vdW-DF3-opt2 predicts that Cs2N2Cl in C2/m has a cell volume per atom of 31.2 Å^3/atom.
r2SCAN predicts that La4ZnGa2 in R-3m has a cell volume per atom of 29.4 Å^3/atom.
HSE06 predicts that CaBa3 in Fm-3m has an average DOS within approximately ±0.2 eV of the Fermi level of 1.305 states/eV per atom and an average Fermi velocity of 2.418 10⁵ m/s.
r2SCAN gives a 2D sheet of ordered NbS1.5Te0.5 (ε = +1.6% along the shortest lattice translation, zero transverse strain) an average DOS within approximately ±0.2 eV of the Fermi level of 0.731 states/eV per atom, a total energy per atom referenced to zero strain of 2.142 meV atom⁻¹ and a uniaxial stress (tension positive) of 1.423 N/m.
r2SCAN predicts that Y2MgRu in P4/mmm (remark: metallic, and in good metals electrons carry most of the heat) has an electronic thermal conductivity from the Wiedemann–Franz law at 300 K of 36 W m⁻¹ K⁻¹, a Pugh's ratio B/G of 2.02, a vl of 4.30 km/s, a shear wave velocity of 2.35 km/s, an average elastic wave velocity vm of 2.62 km/s, a ΘD of 269 K and a minimum lattice thermal conductivity κ_min of 0.60 W m⁻¹ K⁻¹.
r2SCAN predicts that Y2CrO6 in I-42m has an average atomic basin volume of yttrium from Bader analysis of 13.1 Å^3, an average atomic basin volume of chromium from Bader analysis of 7.0 Å^3 and an average atomic basin volume of oxygen from Bader analysis of 14.7 Å^3.
r2SCAN predicts that K3MnSc2S6 in C2/m has an energy above the hull (EAH) of 40 meV atom⁻¹, an atomisation energy per atom of 4.34 eV atom⁻¹ and a D_calc of 2.80 g/cm³.
Experimentally, MnWO4 (P2/c) has a highest zone-centre phonon of 885 cm⁻¹ (wolframite, highest Raman-active mode (Ag); infrared modes not listed, Raman spectroscopy). PET-OMat, harmonic, on a structure that the potential relaxed and DFT didn't gives MnWO4 in P2/c (remark: without LO-TO splitting) a highest-frequency Γ mode without LO–TO splitting of 833 cm^-1.